Simulation summary

At the r²SCAN level, SrCrIrO6 (space group P312, No. 149) shows a mean Bader effective charge QB of Sr of 1.71 e, a mean Bader effective charge QB of Cr of 2.08 e, a mean Bader effective charge QB of Ir of 2.22 e and a mean Bader effective charge QB of O of -1.00 e.
At the HSEsol, of the electrons alone, at long wavelengths level, MgCd3Te4 (space group Amm2, No. 38) shows a Δn of 0.008 and a refractive index of 2.558.
At the r²SCAN level, Ga2AsP(110) with an Ir overlayer shows a γ_int of 0.67 J/m2.
According to r²SCAN, the Cl_S-H_i associate in 2H-WS2 (space group P63/mmc, No. 194) has a trap level Et − Ev (+2/0) of 0.20 eV and a trap level Et − Ev (0/-1) of 1.02 eV.
At the r²SCAN level, Ba3Ru4Ga4 (space group I-43m, No. 217) (remark: metallic, and in good metals electrons carry most of the heat) shows a B/G of 2.71, a longitudinal elastic wave velocity (vl) of 3.80 km s⁻¹, a transverse sound velocity of 1.89 km s⁻¹, an average sound speed v_avg of 2.12 km s⁻¹, a characteristic Debye temperature Θ of 223 K and an amorphous limit of the lattice thermal conductivity of 0.53 W m⁻¹ K⁻¹.
According to r²SCAN, Sc2Pt4InAl (space group P-3m1, No. 164) has an abs(CQ) for In of 288 MHz, a position of the highest-frequency peak in the indium NQR spectrum of 48.0 MHz, a main component Vzz of the EFG tensor at Al of 3.55 ×10²¹ V/m², a ηQ(Al) of 0.00, an abs(CQ) for Al of 12.6 MHz and a position of the highest-frequency peak in the aluminum NQR spectrum of 3.78 MHz.
According to r²SCAN, CaCoRuSi2 (space group I-4m2, No. 119) has a 450 nm reflectance of 38 %, a 550 nm reflectance of 47 %, a 633 nm reflectance of 48 % and a 650 nm reflectance of 49 %.
According to PBEsol + spin-orbit coupling, HfFe6Ge6-type LuV6Sn6 has an electron-phonon interaction constant λel-ph of 0.25, a percentage of the electron-phonon coupling constant λ from the three lowest branches of 48 %, a critical temperature for superconductivity of 0.00 K, an anisotropic superconducting transition temperature of 0.26 K, an electronic heat capacity coefficient renormalised by electron-phonon coupling of 9.9 mJ/(K² mol of formula units) and a N(EF) for both spins of 0.26 per eV per atom.
According to HSE, AlGaTe3 (space group Pmm2, No. 25) has a V/N of 32.5 A^3/atom.
At the r²SCAN level, W3Mo4Co (space group Im-3m, No. 229) shows a density ρ of 13.48 g/cm³, a formation energy with respect to competing phases of 98 meV/atom, an atomisation energy per atom of 6.30 eV per atom and a density of states at the Fermi level of 0.59 per eV per atom.
According to r²SCAN, YGa3N4 (space group Pmn21, No. 31) has a density ρ of 6.14 g/cm³, a formation energy with respect to competing phases of 188 meV/atom and an atomisation energy per atom of 4.77 eV per atom.
According to r²SCAN+rVV10 with HSE06 band edges, F_Te in Cd3ZnTe4 (space group P-43m, No. 215) (at the chemical potential limit most favorable to the defect) has an E_f(q = +1, EF = E_VBM) of 0.57 eV, an E_f(q = 0, EF = E_VBM) of 2.05 eV, an E_f(q = -1, EF = E_VBM) of 2.73 eV and an E_f(q = -2, EF = E_VBM) of 5.13 eV.
At the r²SCAN level, MgTaPt6 (space group Fm-3m) shows a density ρ of 18.63 g/cm³, a formation energy with respect to competing phases of 15 meV/atom, an atomisation energy per atom of 6.22 eV per atom and a density of states at the Fermi level of 0.37 per eV per atom.
According to GGA-PBEsol, InAl2BSb4 (space group R3m, No. 160) has a lowest Γ-point phonon frequency excluding acoustic modes (imaginary reported as negative) of 31.23 1/cm.
According to LDA, PtNiGe2Si2 (space group R-3m, No. 166) (remark: doubtful: it includes the strain energy of another functional's geometry) has an E_f of -0.35 eV per atom.
According to GGA-PBEsol, BaZr6C3O6 (space group P-31m, No. 162) has a V/N of 15.3 A^3/atom.
At the r²SCAN level, Mg2Rh3O8 (space group C2/m, No. 12) (T = 300 K) shows a median velocity of phonons carrying heat along the best-conducting direction of 2.7 km s⁻¹ and a median lifetime of heat-carrying phonons along the direction of highest thermal conductivity of 9.4 ps.
At the r²SCAN level, MgMnPdAu (space group F-43m, No. 216) shows a rigidity modulus of 36.0 GPa, an E of 97.7 GPa, a negative ratio of transverse to axial strain of 0.36, a density ρ of 9.86 g/cm³, a bulk modulus of elasticity of 114 GPa and a universal anisotropy index A^U of 4.9.
At the r²SCAN level, TiW4 (space group C2/m) shows a main component Vzz of the EFG tensor at Ti of 1.98 ×10²¹ V/m², a ηQ(Ti) of 0.19, an abs(CQ) for Ti of 11.8 MHz and a position of the highest-frequency peak in the titanium NQR spectrum of 2.52 MHz.
According to r²SCAN+rVV10 with HSE06 band edges, Pmn21 AgCu2PS4(010) on I-42d CuAlS2(101), fit 2 has a VBM of AgCu2PS4 relative to CuAlS2 of -0.0733 eV and a CBM of AgCu2PS4 relative to CuAlS2 of -0.715 eV.
According to r²SCAN+rVV10, Sr2CaUAs4 (space group P2/m, No. 10) has a number of 6d electrons per uranium atom in filled states of 2.9, a number of 5f electrons per uranium atom in filled states of 2.8, a uranium 5f band centre (filled states only, Fermi level at zero) of -0.79 eV, a number of 4s electrons per arsenic atom in filled states of 1.6, an arsenic 4s band centre (filled states only, Fermi level at zero) of -9.48 eV and a number of 4p electrons per arsenic atom in filled states of 4.2.
According to HSE, RbPb2Cl5 (space group P21/c, No. 14) has an E_f of -1.47 eV per atom.
At the r²SCAN level, Co4Al5Si (space group C2/m, No. 12) shows a number of 3d electrons per cobalt atom in filled states of 8.1, a cobalt 3d band centre (filled states only, Fermi level at zero) of -1.77 eV, a number of 3p electrons per aluminum atom in filled states of 2.2, an aluminum 3p band centre (filled states only, Fermi level at zero) of -3.81 eV, a number of 3p electrons per silicon atom in filled states of 2.8 and a silicon 3p band centre (filled states only, Fermi level at zero) of -4.48 eV.
At the r²SCAN level, Th4Cm3O14 (space group C2/m, No. 12) shows an electron effective mass for density of states calculations of 8.3 m0, an electron effective density of states (Nc) at 300 K of 6e+20 per cm³, a gap to the next-higher conduction band in the same spin channel of 0.01 eV, a hole effective mass of 2.3 m0, a hole DOS effective mass of 4.8 m0 and an effective density of states in the valence band at 300 K of 2.6e+20 per cm³.
At the HSE level, YScCS (space group P63mc, No. 186) shows an E_f of -1.47 eV per atom.
According to r²SCAN, Ba3CdGe2O8 (space group P-3m1, No. 164) has an E_f of -2.43 eV per atom.
According to r²SCAN+U, Ti3O5 (space group P2/c, No. 13) has a stiffness coefficient c44 of 85.0 GPa, a stiffness coefficient c55 of 62.9 GPa, a stiffness coefficient c66 of 73.5 GPa, a stiffness coefficient c15 of -5.0 GPa, a stiffness coefficient c25 of 2.8 GPa and a stiffness coefficient c35 of -10.0 GPa.
At the r²SCAN+rVV10 level, Pm-3m YPd3(111) on I-42d SiO2(101) (remark: this method failed a lab check: work of separation) shows a work of separation per unit area of 1.24 J/m2.
According to r²SCAN, a (110) slab of Na3SbO3 (space group I-43m, No. 217) (top layer Na, then O and Sb, from the bulk band edges) has a CBM depth below vacuum of 1.02 eV.
According to r²SCAN, TiCoPtAl (space group I-4m2, No. 119) has a lowest Γ-point phonon frequency excluding acoustic modes (imaginary reported as negative) of 118.8 1/cm.
According to r²SCAN+rVV10 with HSE06 band edges, Ag(001)/LiCl(001) has a ΦBn of 3.44 eV.
At the r²SCAN level, HfNiSi (space group Pnma, No. 62) shows an average linear thermal expansion coefficient at 1000 K of 9.2 ppm/K and an average linear thermal expansion coefficient at 1300 K of 9.2 ppm/K.